DFT results

CeMg4NiAg4 (P4/m) by r²SCAN -> unit cell volume (Z = 1) 188.3 Å³
Ba3ZrTi2O9 (Amm2) by r²SCAN -> unit-cell volume (Z = 2) 413.2 Å³, volume per atom 13.77 Å³
yttrium monotelluride (P-6m2) by PET-OMAD-S (machine-learned potential) -> conventional cell volume (Z = 1) 56.58 Å³
CaPdTeO6 (P312) by HSE06 -> cell volume V (9 atoms) 116.0 Å³
HgBe4SSe4 (R3m) by HSE06 -> unit cell volume (hexagonal axes, 30 atoms) 556.5 Å³
Sc3AsS2 (Immm) by PET-OMat-S (machine-learned potential) -> unit-cell volume (12 atoms) 225.2 Å³, volume per atom 18.77 Å³
Co3NiSi8 (Pm-3m) by PBEsol -> volume of the unit cell (12 atoms) 150.9 Å³, volume per atom 12.57 Å³
NiWSe4 (P2/c) by r²SCAN -> cell volume 230.8 Å³, number of formula units Z 2
zinc monoxide by LDA -> cell volume (4 atoms) 46.06 Å³
Cs2RbMnCl6 (I4/m) by r²SCAN+rVV10 -> unit cell volume 630.8 Å³, number of formula units Z 2
InGaAs2 (P3m1) by PBEsol -> cell volume V 101.8 Å³, number of formula units Z 1
Kurrol's salt potassium metaphosphate by r²SCAN -> unit cell volume (Z = 8) 647.2 Å³